First-principles data

monoclinic BeLiN (space group #14), lithium vacancy defect, in the growth that favours it most by r2SCAN with HSE06 band edges (remark: further charges may be stable) -> E_form at the VBM (q = 0) 2.58 eV, E_form at the VBM (q = -1) 3.38 eV
kesterite-type ZnAg₂GeSe₄, germanium on the zinc site, in the growth that favours it most by r2SCAN with HSE06 band edges (remark: further charges may be stable) -> E_form at the VBM (q = +2) -0.49 eV, E_form at the VBM (q = +1) 0.13 eV, E_form at the VBM (q = 0) 0.75 eV
tetragonal ordered Mg₀.₅Zn₀.₅Te (space group #122), native tellurium interstitial, in the growth that favours it most by r2SCAN+rVV10 with HSE06 band edges (remark: further charges may be stable) -> E_form at the VBM (q = +2) 1.29 eV, E_form at the VBM (q = +1) 1.64 eV, E_form at the VBM (q = 0) 1.88 eV, E_form at the VBM (q = -1) 4.35 eV, E_form at the VBM (q = -2) 6.97 eV
trigonal K₂TeO₃ (space group #147), barium-for-potassium substitution, site 1a at 0 0 0, in the growth that favours it most by r2SCAN with HSE06 band edges (remark: further charges may be stable) -> E_form at the VBM (q = +1) -2.30 eV
monoclinic Ga₂Y₄O₉ (space group #14), gallium vacancy defect, site 4e at 0.09 0.67 0.39, in the growth that favours it most by r2SCAN with HSE06 band edges (remark: further charges may be stable) -> E_form at the VBM (q = +3) 0.75 eV, E_form at the VBM (q = +2) 1.66 eV, E_form at the VBM (q = +1) 2.61 eV, E_form at the VBM (q = 0) 4.26 eV, E_form at the VBM (q = -1) 6.22 eV, E_form at the VBM (q = -2) 8.50 eV
cubic PaRbS₃ (space group #221), nitrogen-for-sulfur substitution, in the growth that favours it most by r2SCAN+rVV10 with HSE06 band edges -> E_form at the VBM (q = +3) 2.56 eV, E_form at the VBM (q = +2) 2.29 eV, E_form at the VBM (q = -1) 2.65 eV
orthorhombic SbAsSe₃ (space group #62), selenium on the antimony site, in the growth that favours it most by r2SCAN+rVV10 with HSE06 band edges -> E_form at the VBM (q = +1) 0.48 eV, E_form at the VBM (q = 0) 1.03 eV, E_form at the VBM (q = -1) 1.31 eV
ScSbSe3 (space group R3m), Pm on Sb's site, in the growth that favours it most by r2SCAN+rVV10 with HSE06 band edges (remark: further charges may be stable) -> E_form at the VBM (q = 0) 0.36 eV, E_form at the VBM (q = -2) 1.81 eV, E_form at the VBM (q = -3) 2.88 eV, E_form at the VBM (q = -4) 3.56 eV
orthorhombic SnZnP₁₄ (space group #62), silicon-for-phosphorus substitution, site 8d at 0.02 0.58 0.85, in the growth that favours it most by r2SCAN with HSE06 band edges -> E_form at the VBM (q = +1) 1.11 eV, E_form at the VBM (q = 0) 1.42 eV, E_form at the VBM (q = -1) 2.01 eV
KGeO(PO4) (space group Pna21), O vacancy, site 4a at 0.23 0.55 0.69, in the growth that favours it most by r2SCAN with HSE06 band edges -> E_form at the VBM (q = +2) -4.41 eV, E_form at the VBM (q = +1) -1.23 eV, E_form at the VBM (q = 0) 1.63 eV, E_form at the VBM (q = -1) 6.03 eV, E_form at the VBM (q = -2) 10.66 eV
orthorhombic SnAg₂Se₃ (space group #44), selenium vacancy defect, site 4d at 0 0.17 0.25, in the growth that favours it most by r2SCAN+rVV10 with HSE06 band edges (remark: further charges may be stable) -> E_form at the VBM (q = 0) 1.19 eV
tetragonal Cd₂OSe (space group #122), oxygen vacancy defect, in the growth that favours it most by r2SCAN with HSE06 band edges (remark: further charges may be stable) -> E_form at the VBM (q = +2) -1.08 eV, E_form at the VBM (q = 0) 0.43 eV
B1 AlN, nitrogen vacancy defect, in the growth that favours it most by r2SCAN with HSE06 band edges -> E_form at the VBM (q = +3) -3.05 eV, E_form at the VBM (q = +2) -2.31 eV, E_form at the VBM (q = +1) -0.99 eV, E_form at the VBM (q = 0) 3.82 eV, E_form at the VBM (q = -1) 8.99 eV, E_form at the VBM (q = -2) 14.10 eV
monoclinic KSi₂P₃ (space group #15), native phosphorus interstitial, in the growth that favours it most by r2SCAN with HSE06 band edges -> E_form at the VBM (q = +1) 0.56 eV, E_form at the VBM (q = 0) 2.04 eV, E_form at the VBM (q = -1) 3.61 eV
tetragonal GaZn₂AgO₄ (space group #121), gallium on the zinc site, in equilibrium with the phases into which the crystal would decompose by r2SCAN with HSE06 band edges (remark: further charges may be stable) -> E_form at the VBM (q = 0) 1.03 eV
hexagonal Al₄SiC₄, phosphorus-for-silicon substitution, in the growth that favours it most by r2SCAN with HSE06 band edges -> E_form at the VBM (q = +1) 0.40 eV, E_form at the VBM (q = 0) 2.31 eV
8H-SiC, nitrogen-for-carbon substitution, site 2b at 1/3 2/3 0.84, in the growth that favours it most by r2SCAN with HSE06 band edges (remark: further charges may be stable) -> E_form at the VBM (q = +1) -1.30 eV, E_form at the VBM (q = 0) 1.30 eV
trigonal SnAlSbO₆ (space group #163), antimony vacancy defect, in the growth that favours it most by r2SCAN with HSE06 band edges (remark: further charges may be stable) -> E_form at the VBM (q = +3) 5.56 eV, E_form at the VBM (q = +2) 6.20 eV, E_form at the VBM (q = +1) 7.51 eV, E_form at the VBM (q = 0) 9.34 eV, E_form at the VBM (q = -1) 11.30 eV, E_form at the VBM (q = -2) 13.88 eV
tetragonal Bi₂TbO₄Br (space group #123), terbium vacancy defect, in the growth that favours it most by r2SCAN with HSE06 band edges (remark: further charges may be stable) -> E_form at the VBM (q = +2) 5.23 eV, E_form at the VBM (q = +1) 5.56 eV, E_form at the VBM (q = 0) 6.30 eV, E_form at the VBM (q = -1) 7.17 eV, E_form at the VBM (q = -2) 7.38 eV
orthorhombic CaZrO3 (space group Pnma), Fe on Zr's site, in the growth that favours it most by r2SCAN with HSE06 band edges -> E_form at the VBM (q = -1) 3.10 eV, E_form at the VBM (q = -2) 7.25 eV
orthorhombic MgCaBaAsP (space group #36), carbon-for-phosphorus substitution, in the growth that favours it most by r2SCAN+rVV10 with HSE06 band edges -> E_form at the VBM (q = 0) 2.26 eV, E_form at the VBM (q = -1) 2.90 eV
2H-MoTe2 (space group P63/mmc), N on Te's site, in the growth that favours it most by r2SCAN+rVV10 with HSE06 band edges -> E_form at the VBM (q = 0) 1.68 eV, E_form at the VBM (q = -1) 2.03 eV
orthorhombic Bi₂O₅Te (space group #39), native bismuth interstitial, in the growth that favours it most by r2SCAN+rVV10 with HSE06 band edges (remark: further charges may be stable) -> E_form at the VBM (q = +3) -2.35 eV, E_form at the VBM (q = +2) 0.34 eV, E_form at the VBM (q = +1) 1.28 eV
orthorhombic SiSe2 (space group Ibam), Cr on Si's site, in the growth that favours it most by r2SCAN+rVV10 with HSE06 band edges (remark: further charges may be stable) -> E_form at the VBM (q = +1) 1.13 eV, E_form at the VBM (q = 0) 1.45 eV, E_form at the VBM (q = -1) 2.63 eV, E_form at the VBM (q = -2) 5.76 eV